First-principles data

Y2Pd5Ga3 in Cmc21 | DFT (r2SCAN) | energy above hull (E_hull): 37 meV/atom | atomization energy per atom: 4.57 eV per atom | density of states at the Fermi energy: 0.40 per eV per atom | γ_bare: 9.5 mJ/(mol K²) | density ρ: 8.77 g/cm^3
Bi4Pt3 in C2/m | DFT (r2SCAN) | energy above hull (E_hull): 21 meV/atom | atomization energy per atom: 3.99 eV per atom | density of states at the Fermi energy: 0.46 per eV per atom | γ_bare: 7.56 mJ/(mol K²) | density ρ: 13.5 g/cm^3 | ΔEf with SOC: -0.151 eV per atom
Al3Ir2RhZr3 in P-62m | DFT (r2SCAN) | energy above hull (E_hull): 21 meV/atom | atomization energy per atom: 6.27 eV per atom | density of states at the Fermi energy: 0.46 per eV per atom | γ_bare: 9.81 mJ/(mol K²) | density ρ: 9.01 g/cm^3 | ΔEf with SOC: -0.987 eV per atom
TiRhSi2 in Pnma | DFT (r2SCAN) | energy above hull (E_hull): 62 meV/atom | atomization energy per atom: 5.62 eV per atom | density of states at the Fermi energy: 0.46 per eV per atom | γ_bare: 4.36 mJ/(mol K²) | density ρ: 6.12 g/cm^3
Ca2Cu3Si in P63/mmc | DFT (r2SCAN) | energy above hull (E_hull): 41 meV/atom | atomization energy per atom: 3.68 eV per atom | density of states at the Fermi energy: 0.42 per eV per atom | γ_bare: 5.94 mJ/(mol K²) | density ρ: 4.87 g/cm^3
MgO2Pt in Cmmm | DFT (r2SCAN) | energy above hull (E_hull): 89 meV/atom | atomization energy per atom: 4.94 eV per atom | density of states at the Fermi energy: 0.38 per eV per atom | γ_bare: 3.56 mJ/(mol K²) | density ρ: 9.30 g/cm^3 | ΔEf with SOC: -1.677 eV per atom
CoFeGaRh in F-43m | DFT (r2SCAN) | energy above hull (E_hull): 68 meV/atom | atomization energy per atom: 4.82 eV per atom | density of states at the Fermi energy: 0.19 per eV per atom | γ_bare: 1.80 mJ/(mol K²) | density ρ: 9.47 g/cm^3
As2EuO8Sr2 in R-3m | DFT (r2SCAN) | energy above hull (E_hull): 33 meV/atom | atomization energy per atom: 5.12 eV per atom | density of states at the Fermi energy: 0.05 per eV per atom | γ_bare: 1.7 mJ/(mol K²) | density ρ: 5.55 g/cm^3
La2PdRh3Sb4 in P-4m2 | DFT (r2SCAN) | energy above hull (E_hull): 11 meV/atom | atomization energy per atom: 4.80 eV per atom | density of states at the Fermi energy: 0.58 per eV per atom | γ_bare: 13.7 mJ/(mol K²) | density ρ: 8.89 g/cm^3 | ΔEf with SOC: -0.950 eV per atom
Na3PtSb2 in Immm | r2SCAN+rVV10 | energy above hull (E_hull): 31 meV/atom | atomization energy per atom: 3.04 eV per atom | density of states at the Fermi energy: 0.26 per eV per atom | γ_bare: 3.72 mJ/(mol K²) | density ρ: 5.67 g/cm^3 | ΔEf with SOC: -0.513 eV per atom
Cr4GaC2S in P-6m2 | DFT (r2SCAN) | energy above hull (E_hull): 21 meV/atom | atomization energy per atom: 4.63 eV per atom | density of states at the Fermi energy: 0.24 per eV per atom | γ_bare: 4.56 mJ/(mol K²) | density ρ: 5.89 g/cm^3
FeNiP in P4/nmm | DFT (r2SCAN) | energy above hull (E_hull): 101 meV/atom | atomization energy per atom: 4.57 eV per atom | density of states at the Fermi energy: 0.40 per eV per atom | γ_bare: 2.82 mJ/(mol K²) | density ρ: 7.09 g/cm^3
Bi2NiPdSr in P21/m | DFT (r2SCAN) | energy above hull (E_hull): 45 meV/atom | atomization energy per atom: 3.51 eV per atom | density of states at the Fermi energy: 0.48 per eV per atom | γ_bare: 5.65 mJ/(mol K²) | density ρ: 9.33 g/cm^3 | ΔEf with SOC: -0.446 eV per atom
Ir3Ni7 in C2/m | DFT (r2SCAN) | energy above hull (E_hull): 50 meV/atom | atomization energy per atom: 5.36 eV per atom | density of states at the Fermi energy: 1.22 per eV per atom | γ_bare: 28.8 mJ/(mol K²) | density ρ: 13.83 g/cm^3 | ΔEf with SOC: 0.028 eV per atom
SrNi2Rh3 in P6/mmm | DFT (r2SCAN) | energy above hull (E_hull): 58 meV/atom | atomization energy per atom: 4.65 eV per atom | density of states at the Fermi energy: 1.03 per eV per atom | γ_bare: 14.58 mJ/(mol K²) | density ρ: 8.85 g/cm^3
CoGaLaN in P4/nmm | DFT (r2SCAN) | energy above hull (E_hull): 69 meV/atom | atomization energy per atom: 4.89 eV per atom | density of states at the Fermi energy: 0.38 per eV per atom | γ_bare: 3.56 mJ/(mol K²) | density ρ: 7.23 g/cm^3